At the PET-MAD-S 1.6 (machine-learned potential) level, ordered Mg₀.₂₅Zn₀.₇₅O (space group P3m1) shows a unit cell volume of 94.39 Å³, a number of atoms in the cell of 8 and a volume per atom of 11.80 Å³.